Task: estimate the r2SCAN result for ScInGaCrO6 (R3).
Answer: conventional cell volume (hexagonal axes, Z = 3) 327.3 Å³ and volume per atom 10.91 Å³